Computed values

BaZn$_2$F$_6$ (P$\bar{3}$1m) by DFT (r2SCAN) → hull distance 24 meV atom⁻¹, energy of cohesion 4.26 eV/atom, density ρ 4.56 g/cm^3
RbIn$_2$SnBr$_5$ (Cmc2$_1$) by r2SCAN+rVV10 → hull distance 117 meV atom⁻¹, energy of cohesion 2.86 eV/atom, density ρ 4.01 g/cm^3, ΔH$_f$ (incl. SOC) -0.959 eV/atom
CuCrSnS$_4$ (Imma) by DFT (r2SCAN) → hull distance 0.0 meV atom⁻¹, energy of cohesion 3.93 eV/atom, density ρ 4.55 g/cm^3, ΔH$_f$ (incl. SOC) -0.721 eV/atom; vs lab value: CuCrSnS4 (cubic, Fd-3m): density = 4.51 g/cm³
Na$_2$PtRh$_2$O$_6$ (C2/m) by DFT (r2SCAN) → hull distance 19 meV atom⁻¹, energy of cohesion 4.42 eV/atom, density ρ 6.91 g/cm^3, ΔH$_f$ (incl. SOC) -1.182 eV/atom
La3Si2O7Cl3 (P21) by DFT (r2SCAN) → hull distance 0.0 meV atom⁻¹, energy of cohesion 6.32 eV/atom, density ρ 4.67 g/cm^3
NaBaCoF$_6$ (P2$_1$/c) by r2SCAN+U → hull distance 4 meV atom⁻¹, density ρ 4.15 g/cm^3
Ba6PtO5 (C2/m) by DFT (r2SCAN) → hull distance 86 meV atom⁻¹, energy of cohesion 5.04 eV/atom, density ρ 6.59 g/cm^3, ΔH$_f$ (incl. SOC) -2.346 eV/atom
Ba3MgNp2O9 (C2) by r2SCAN+U → hull distance 37 meV atom⁻¹, density ρ 7.53 g/cm^3
Cr$_2$(NH$_3$)$_6$(NH$_2$)$_3$I$_3$ (P6$_3$/mmc) by r2SCAN+rVV10 → hull distance 0.0 meV atom⁻¹, energy of cohesion 3.46 eV/atom, density ρ 2.44 g/cm^3, ΔH$_f$ (incl. SOC) -0.537 eV/atom
CoZrSbO$_6$ (P4$_2$nm) by r2SCAN+U → hull distance 79 meV atom⁻¹, density ρ 5.87 g/cm^3, ΔH$_f$ (incl. SOC) -2.184 eV/atom
Ba$_2$AuP (R$\bar{3}$m) by r2SCAN+rVV10 → hull distance 82 meV atom⁻¹, energy of cohesion 3.96 eV/atom, density ρ 5.82 g/cm^3, ΔH$_f$ (incl. SOC) -0.985 eV/atom
TlBaAsS$_4$ (P2$_1$/m) by r2SCAN+rVV10 → hull distance 3 meV atom⁻¹, energy of cohesion 3.81 eV/atom, density ρ 4.70 g/cm^3, ΔH$_f$ (incl. SOC) -0.941 eV/atom
Sr$_6$N$_2$Te$_3$ (I4/mmm) by r2SCAN+rVV10 → hull distance 70 meV atom⁻¹, energy of cohesion 4.07 eV/atom, density ρ 4.64 g/cm^3, ΔH$_f$ (incl. SOC) -1.446 eV/atom
Ag3(PF6)Br2 (C2/m) by DFT (r2SCAN) → hull distance 0.0 meV atom⁻¹, energy of cohesion 3.45 eV/atom, density ρ 4.98 g/cm^3
bromine pentafluoride (Cmc2$_1$) by r2SCAN+rVV10 → hull distance 6 meV atom⁻¹, energy of cohesion 2.02 eV/atom, density ρ 3.39 g/cm^3; vs lab value: density = 3.09 g/cm³ (212 K)
SeF (P1) by r2SCAN+rVV10 → hull distance 46 meV atom⁻¹, energy of cohesion 2.89 eV/atom, density ρ 3.99 g/cm^3